intermetallic ScHf5 (Cm, no. 8) by r2SCAN -> nearest neighbours (Hf–Hf) 3.11 Å, nearest neighbours (Sc–Hf) 3.11 Å
Cs3BaCd2Cl9 (P-3m1) by r2SCAN+rVV10 -> nearest neighbours (Cd–Cl) 2.58 Å, nearest neighbours (Ba–Cl) 2.95 Å, nearest neighbours (Cs–Cl) 3.67 Å
elpasolite ScNaCs2F6 (Fm-3m, no. 225) by r2SCAN -> nearest neighbours (Sc–F) 2.03 Å, nearest neighbours (Na–F) 2.38 Å, nearest neighbours (Cs–F) 3.12 Å
intermetallic Hf6AuAl2 (P-62m, no. 189) by r2SCAN -> nearest neighbours (Hf–Au) 2.75 Å, nearest neighbours (Hf–Al) 2.91 Å
ordered CrSI0.5Br0.5 (Pmm2, no. 25) by r2SCAN+rVV10 -> nearest neighbours (Cr–S) 2.40 Å, nearest neighbours (Cr–Br) 2.52 Å, nearest neighbours (Cr–I) 2.69 Å
intermetallic Li4Ga (R-3m, no. 166) by r2SCAN -> nearest neighbours (Li–Li) 2.64 Å, nearest neighbours (Li–Ga) 2.74 Å
intermetallic FeCu8 (I4/mmm, no. 139) by r2SCAN -> nearest neighbours (Cu–Cu) 2.53 Å, nearest neighbours (Fe–Cu) 2.54 Å
CsScMo2O8 (cesium scandium molybdenum oxide) (P-3m1, no. 164) by r2SCAN -> nearest neighbours (Mo–O) 1.72 Å, nearest neighbours (Sc–O) 2.09 Å, nearest neighbours (Cs–O) 3.27 Å